{"formula": "InGa3Sb4Se4Te8", "sg": "No. 6", "xc": "r²SCAN+D3(BJ)", "unit cell volume [Å³]": 580.0, "number of formula units Z": 1}
{"formula": "Sc2InGaO6", "sg": "No. 164", "xc": "LDA", "cell volume V [Å³]": 118.5, "number of formula units Z": 1}
{"formula": "SmAlO3", "sg": "R-3c", "xc": "r2SCAN", "unit cell volume (hexagonal axes, 30 atoms) [Å³]": 311.4}
{"formula": "Ru3Pt2Ag", "sg": "Cm", "xc": "PBEsol", "conventional cell volume (Z = 2) [Å³]": 172.7, "volume per atom [Å³]": 14.39}